Calculated properties

| formula | space group | theory | density ρ [g/cc] | energy above the convex hull of competing phases [meV atom⁻¹] |
|---|---|---|---|---|
| Mn2Fe2O5 (manganese iron oxide) | P3m1 | r2SCAN+U+rVV10 | 4.85 | 93 |